| crystal | symmetry | system | method | remark | result |
|---|---|---|---|---|---|
| Ho2CuGe4O12 | P-1 | - | r2SCAN and HSE06 | - | electronic permittivity 3.23; ionic permittivity 4.97; refractive index 1.80; birefringence 0.070; reflectance below the gap 0.081; electronic polarisability 25.3 Å³ per formula unit |
| FeGa3 | P42/mnm | - | DFT (r2SCAN) | - | shear modulus 75.3 GPa; Young's modulus 186 GPa; Poisson ratio 0.24; density 7.08 g/cm³; hydrostatic bulk modulus 117 GPa; universal anisotropy index 0.35 |
| Ca5Sb4 | Cmce | - | r2SCAN+rVV10 | - | states at the Fermi level per eV per atom of its element (Ca 3d) 0.036; states at the Fermi level per eV per atom of its element (Sb 5s) 0.007; states at the Fermi level per eV per atom of its element (Sb 5p) 0.058 |
| Sc2FeAl3 | R-3m | - | DFT (r2SCAN) | - | volume 17.1 Å³/atom |
| C14H15N3O | P21 | - | r2SCAN+rVV10 | - | elastic constant (C11) 31.0 GPa; elastic constant (C12) 9.9 GPa; elastic constant (C13) 8.4 GPa; elastic constant (C22) 16.9 GPa; elastic constant (C23) 8.7 GPa; elastic constant (C33) 21.8 GPa |
| orthorhombic Sr2ScGaO5 | - | Ga vacancy, under the most favorable growth conditions for the defect | r2SCAN with HSE06 band edges | further charges may be stable | formation energy with Fermi level at valence band top (charge -3) 8.46 eV |
| Rb2PbPdBr6 | Fm-3m | - | r2SCAN+rVV10 shifted to the HSE06 gap | - | direct absorption at 589 nm 40 per μm; efficiency of an ideal solar cell 0.5 μm thick by direct absorption 29.2 % |
| amorphous La32Lu30Al20Hf18 oxide | - | - | r2SCAN+rVV10 | a learned potential made the glass | electronic dielectric constant 3.94; static dielectric constant 19.1 |
| Cs2Al2GeSi | P4mm | - | DFT (r2SCAN) | - | absorption of a small sphere in water (400 to 700 nm) 7.8 μm²/μm³; absorption of a small sphere in water (700 to 1350 nm) 3.1 μm²/μm³ |
| Sc5BiSe4 | Immm | (001) plane strained biaxially by -0.5% | DFT (r2SCAN) | - | volume 21.6 Å³/atom |
| low cordierite Mg2Al4Si5O18 | - | - | DFT (r2SCAN) | - | rms displacement at 298 K (Si, a) 0.064 Å; rms displacement at 298 K (Si, b) 0.063 Å; rms displacement at 298 K (Si, c) 0.067 Å; rms displacement at 298 K (O, a) 0.089 Å; rms displacement at 298 K (O, b) 0.087 Å; rms displacement at 298 K (O, c) 0.096 Å |
| Sr2CaO3 | P-3m1 | conduction-band electrons | r2SCAN + SOC | - | highest power factor over relaxation time (300 K) 11 ×10¹⁰ W/(m K² s); highest power factor over relaxation time (600 K) 30 ×10¹⁰ W/(m K² s); highest power factor over relaxation time (900 K) 54 ×10¹⁰ W/(m K² s) |
| Cu2NiSi | Cmce | (4 0 1) facet, spin-unpolarized | DFT (r2SCAN) | - | work function 4.71 eV |
| Sr2Pt4SnGe3 | P-4m2 | - | DFT (r2SCAN) | - | reflectance (450 nm) 51 %; reflectance (550 nm) 60 %; reflectance (633 nm) 64 %; reflectance (650 nm) 65 % |
| Hf3Mn8Al | P3m1 | - | DFT (r2SCAN) | - | largest spin moment within a sphere 3.08 μB |
| Ba2TeSe | R-3m | - | r2SCAN+rVV10 and r2SCAN | - | electron Frohlich coupling 1.89; electron polaron binding 38 meV; electron polaron mass 0.59 m_e; hole Frohlich coupling 2.30; hole polaron binding 46 meV; hole polaron mass 1.1 m_e |